orthorhombic CsLi2P (Pmmn, No. 59) | r²SCAN | magnetic moment 0.00 μB/formula unit
LuMgIrPd (F-43m) | GGA-PBE | magnetic moment 0.00 μB/formula unit
CsCl-type CoSi | GGA-PBE | total magnetic moment 0.63 μB per formula unit
Th3OsAs2 (P4/nmm) | r²SCAN | net magnetic moment per formula unit 0.00 μB
Li2Sr3CuAs3 (Cmcm) | r2SCAN+rVV10 | total spin moment 0.00 μB/formula unit
trigonal Ba2Rh4CdGa (P-3m1, No. 164) | r2SCAN+rVV10 | magnetic moment 0.00 μB per formula unit
tetragonal K2Ni2O3 (I4/mmm, No. 139) | r²SCAN | net moment 0.00 μB per formula unit
monoclinic Fe2SbCl8 (C2/m, No. 12) | r2SCAN+U+rVV10 | magnetic moment 0.00 μB per formula unit
Sn2(BF4)F3 (P3m1) | r²SCAN | magnetic moment per formula unit 0.00 μB
monoclinic MgBe3Te4 (P2_1, No. 4) | r2SCAN+rVV10 | net magnetic moment 0.00 μB per formula unit
rhombohedral CsPt3Pb4 (R-3m, No. 166) | r²SCAN | magnetic moment 0.00 μB/formula unit
double perovskite Sr2CaUO6 | r²SCAN | net moment 0.00 μB/formula unit
tetragonal VIr4Ga3 (I4/mmm, No. 139) | r²SCAN | magnetic moment per formula unit 0.15 μB
cubic Sm3BiO6 (Ia-3, No. 206) | r2SCAN+rVV10 (remark: 4f moments left out) | magnetic moment 0.00 μB per formula unit
cubic Co2HfGe (Fm-3m, No. 225) | r²SCAN | net magnetic moment per formula unit 2.0 μB
LiGeP (P63mc) | r²SCAN | net moment per formula unit 0.00 μB
rhombohedral Ca4N2BrF (R-3m, No. 166) | r²SCAN | magnetic moment 0.00 μB per formula unit
orthorhombic Mg2IrH3 (Cmc2_1, No. 36) | r2SCAN+rVV10 | magnetic moment 0.00 μB/formula unit
MgScCrS4 (Imma) | r²SCAN | total spin moment 0.00 μB/formula unit
cubic FeIr7 (Fm-3m, No. 225) | PBEsol+SOC (remark: not the ground state) | magnetic moment 3.26 μB per formula unit
monoclinic Li2CoInO4 (C2/m, No. 12) | r2SCAN+U | magnetic moment 0.00 μB/formula unit
orthorhombic Mn3Sn (Pmmn, No. 59) | r2SCAN+rVV10 | total magnetic moment 3.07 μB per formula unit
CrPt4NiP (P4/mmm) | HSE (remark: another spin order may be lower) | total magnetic moment 4.89 μB/formula unit
hexagonal Zr3Pt3Al2 (P6_3/mcm, No. 193) | r²SCAN | total spin moment 0.00 μB/formula unit